Calculated properties

* triclinic C28H34N4 [P-1]: r2SCAN+rVV10 energy of formation -0.06 eV per atom
* P42/mnm NiF2(101) on P212121 BaSiO3(001): r2SCAN+rVV10 work of separation 1.07 J/m², shortest distance across 2.05 Å, interface dipole 2.44 eV
* amorphous As2S3: r2SCAN+rVV10 (remark: a learned potential made the glass) mean Born charge (As) 1.99 e, mean Born charge (S) -1.33 e
* Y5CSe4 [I4/m]: DFT-r2SCAN field gradient Vzz (C) 1.89 ×10²¹ V/m², field gradient's asymmetry (C) 0.00, field gradient Vzz (Se) 3.01 ×10²¹ V/m², field gradient's asymmetry (Se) 0.33